{"formula": "a-B62N24H14 (at.%, 2.915 g/cm3)", "xc": "r2SCAN+rVV10", "remark": "a learned potential made the glass", "Young's modulus of elasticity [GPa]": 525.997, "average atomic coordination": 4.859, "mean bond length ⟨d⟩ [angstrom]": 1.648, "energy of formation [eV/atom]": -0.201, "hydrostatic pressure P [GPa]": 27.388}
{"formula": "a-Si61N39 (at.%, 2.563 g/cm3)", "xc": "r2SCAN+rVV10", "remark": "a learned potential made the glass", "Young's modulus of elasticity [GPa]": 172.145, "average atomic coordination": 3.563, "mean bond length ⟨d⟩ [angstrom]": 1.969, "energy of formation [eV/atom]": -0.597, "hydrostatic pressure P [GPa]": -2.940}
{"formula": "Si39C41", "sg": "#1", "xc": "r²SCAN", "Young's modulus of elasticity [GPa]": 473}
{"formula": "rutile NbO2", "sg": "P42/mnm", "xc": "r²SCAN", "Young's modulus of elasticity [GPa]": 268}